[r2SCAN meta-GGA] magnesium carbonate (MgCO3) in #150, +2% axial strain along [0001] at fixed cross-section: energy relative to the unstrained structure = 1.654 meV atom⁻¹, uniaxial stress σ (positive in tension) = 3.361 GPa
[PET-OMat-S (machine-learned potential)] V2In in I4/mmm, +1.5% uniaxial strain along [001]: energy relative to the unstrained structure = 1.858 meV atom⁻¹, uniaxial stress σ (positive in tension) = 2.442 GPa
[PET-MAD-S 1.6 (machine-learned potential)] Sn5STe4 in Imm2, +1.5% biaxial strain in the (100) plane: energy relative to the unstrained structure = 2.486 meV atom⁻¹, average of the two in-plane principal stresses (tension taken as positive) = 0.795 GPa
[DFT (PBEsol)] NaCaLuH6 in P-6, +1.6% biaxial strain in the (11-20) plane: energy relative to the unstrained structure = 1.698 meV atom⁻¹, average of the two in-plane principal stresses (tension taken as positive) = 1.909 GPa
[r²SCAN+rVV10] iron distannide (FeSn2) in #140, -2.4% biaxial strain in (001), no Poisson relaxation (remark: doubtful): energy relative to the unstrained structure = 14.98 meV atom⁻¹, average of the two in-plane principal stresses (tension taken as positive) = -5.653 GPa
[r2SCAN meta-GGA] ScAlN2 in P4/mmm, +2.4% biaxial strain in the (001) plane: energy relative to the unstrained structure = 14.74 meV atom⁻¹, average of the two in-plane principal stresses (tension taken as positive) = 9.532 GPa
[PET-OMAD-S (machine-learned potential)] Ti8Mo2NiPt in #139, +1.5% biaxial strain in (100), no Poisson relaxation: energy relative to the unstrained structure = 6.233 meV atom⁻¹, average of the two in-plane principal stresses (tension taken as positive) = 4.225 GPa
[HSE06 hybrid DFT] tantalum monophosphide (TaP) in #109, +1.6% biaxial strain in (001), no Poisson relaxation: energy relative to the unstrained structure = 13.43 meV atom⁻¹, average of the two in-plane principal stresses (tension taken as positive) = 8.339 GPa
[r2SCAN meta-GGA] ordered RhBiSe0.75S0.25 in #146, uniaxial strain ∥ [11-20]: +1.6%: energy relative to the unstrained structure = 2.462 meV atom⁻¹, uniaxial stress σ (positive in tension) = 2.339 GPa
[rev-vdW-DF2] ordered Sn0.5Ge0.5Se0.5Te0.5 in #6, +3% isotropic strain within the (001) plane: energy relative to the unstrained structure = 9.910 meV atom⁻¹, average of the two in-plane principal stresses (tension taken as positive) = 1.834 GPa
[PET-MAD-S 1.6 (machine-learned potential)] NbCu2CoAl2 in #51, uniaxial strain ∥ [010]: -2%: energy relative to the unstrained structure = 2.247 meV atom⁻¹, uniaxial stress σ (positive in tension) = -2.844 GPa
[MACE-MPA-0 (machine-learned potential)] γ′-Ni3Al in Pm-3m, +1.6% biaxial strain in the (001) plane: energy relative to the unstrained structure = 2.435 meV atom⁻¹, average of the two in-plane principal stresses (tension taken as positive) = 2.118 GPa